{"compound": "CaPdIn6", "space_group": "P4/mmm", "method": "r²SCAN", "volume of the unit cell [Å³]": 203.1, "number of formula units Z": 1}
{"compound": "orthorhombic LaTeO", "space_group": "Cmce, No. 64", "method": "r²SCAN", "volume of the unit cell [Å³]": 569.8, "number of formula units Z": 8, "volume per atom [Å³]": 23.74}
{"compound": "monoclinic Ba2SbSnP", "space_group": "P2_1/m, No. 11", "method": "DFT-LDA", "volume of the unit cell (Z = 2) [Å³]": 355.4}
{"compound": "trigonal TlBaBiSnTe5", "space_group": "P3m1, No. 156", "method": "r2SCAN+rVV10", "volume of the unit cell [Å³]": 316.7, "number of formula units Z": 1}
{"compound": "tetragonal ThUNi2Sn2", "space_group": "P-4m2, No. 115", "method": "r²SCAN", "volume of the unit cell [Å³]": 136.4, "number of atoms in the cell": 6}
{"compound": "rhombohedral K4Ca(CN2)3", "space_group": "R-3m, No. 166", "method": "HSE", "volume of the unit cell (hexagonal axes, Z = 3) [Å³]": 702.2, "volume per atom [Å³]": 16.72}
{"compound": "cubic YCu4In", "space_group": "F-43m, No. 216", "method": "r²SCAN", "volume of the unit cell (24 atoms) [Å³]": 369.8}
{"compound": "tetragonal Sr2PdAg3Zn4", "space_group": "P-4m2, No. 115", "method": "r²SCAN", "volume of the unit cell (Z = 1) [Å³]": 211.8}
{"compound": "tetragonal CaZnO2", "space_group": "I4_1/amd, No. 141", "method": "r²SCAN", "volume of the unit cell [Å³]": 190.1, "number of atoms in the cell": 16, "volume per atom [Å³]": 11.88}
{"compound": "trigonal CaMn2O3", "space_group": "P-3m1, No. 164", "method": "r2SCAN+U", "volume of the unit cell (Z = 1) [Å³]": 70.92}
{"compound": "tetragonal YRhCoP2", "space_group": "I-4m2, No. 119", "method": "SevenNet-0 (machine-learned potential)", "remark": "not the ground state", "volume of the unit cell [Å³]": 148.3, "number of atoms in the cell": 10, "volume per atom [Å³]": 14.83}
{"compound": "tetragonal ordered In0.5Al0.5Te", "space_group": "I4/mcm, No. 140", "method": "r²SCAN", "volume of the unit cell (16 atoms) [Å³]": 501.0, "volume per atom [Å³]": 31.31}
{"compound": "MgZn4Se2Te3", "space_group": "R3m", "method": "r²SCAN", "volume of the unit cell (hexagonal axes) [Å³]": 810.3, "number of atoms in the cell": 30}
{"compound": "HfTaB3", "space_group": "Cmcm", "method": "r²SCAN", "volume of the unit cell [Å³]": 208.2, "number of atoms in the cell": 20}
{"compound": "hexagonal LiCl (lithium chloride)", "space_group": "P6_3/mmc, No. 194", "method": "PET-OMAD-S (machine-learned potential)", "volume of the unit cell (Z = 2) [Å³]": 64.79}
{"compound": "gamma-titanium aluminide", "space_group": "P4/mmm, No. 123", "method": "r2SCAN+SOC", "volume of the unit cell [Å³]": 32.11, "number of atoms in the cell": 2}
{"compound": "trigonal RuCu", "space_group": "P-3m1, No. 164", "method": "r²SCAN", "volume of the unit cell (Z = 2) [Å³]": 51.24}
{"compound": "orthorhombic Si6Sn2CGe3", "space_group": "Fmm2, No. 42", "method": "GFN1-xTB (tight binding)", "volume of the unit cell (Z = 4) [Å³]": 1073}
{"compound": "Ru4Al", "space_group": "I4/m", "method": "GGA-PBEsol", "volume of the unit cell [Å³]": 134.9, "number of formula units Z": 2}
{"compound": "Ca3Zr2HfO9", "space_group": "P-3m1", "method": "GGA-PBE", "volume of the unit cell [Å³]": 212.6, "number of atoms in the cell": 15}
{"compound": "tetragonal Ba3Ti2O5Br2", "space_group": "I4/mmm, No. 139", "method": "r2SCAN+rVV10", "volume of the unit cell (Z = 2) [Å³]": 434.6}
{"compound": "SrPdZnAl2", "space_group": "I4mm", "method": "GGA-PBEsol", "volume of the unit cell (Z = 2) [Å³]": 199.6}
{"compound": "hexagonal BaLa2O4", "space_group": "P6_3mc, No. 186", "method": "r2SCAN+rVV10", "volume of the unit cell [Å³]": 246.1, "number of atoms in the cell": 14, "volume per atom [Å³]": 17.58}
{"compound": "Ta5P6", "space_group": "P63/mcm", "method": "SevenNet-0 (machine-learned potential)", "volume of the unit cell [Å³]": 368.6, "number of formula units Z": 2, "volume per atom [Å³]": 16.75}
{"compound": "Ge2Sb2S5", "space_group": "Cm", "method": "r²SCAN", "volume of the unit cell (18 atoms) [Å³]": 432.0}
{"compound": "ZrTaTi2Si4", "space_group": "Pmmm", "method": "r²SCAN", "volume of the unit cell [Å³]": 125.5, "number of formula units Z": 1}
{"compound": "CaSrTi2O6", "space_group": "P4/mmm", "method": "MACE-MPA-0+D3(BJ) (machine-learned potential)", "volume of the unit cell [Å³]": 117.8, "number of atoms in the cell": 10}
{"compound": "orthorhombic Cu2Au2Si", "space_group": "Fmm2, No. 42", "method": "r²SCAN", "volume of the unit cell (20 atoms) [Å³]": 308.0}
{"compound": "orthorhombic KNbS3", "space_group": "Amm2, No. 38", "method": "GGA-PBEsol", "volume of the unit cell (10 atoms) [Å³]": 230.0}
{"compound": "Ga2Nb3S6", "space_group": "R32", "method": "r2SCAN+rVV10", "volume of the unit cell (hexagonal axes, 33 atoms) [Å³]": 677.2}
{"compound": "Cu2ZnGaTe4", "space_group": "I-4", "method": "HSE", "volume of the unit cell [Å³]": 436.4, "number of formula units Z": 2}
{"compound": "NaBaTeF", "space_group": "P4/nmm", "method": "r2SCAN+rVV10", "volume of the unit cell [Å³]": 216.8, "number of formula units Z": 2, "volume per atom [Å³]": 27.10}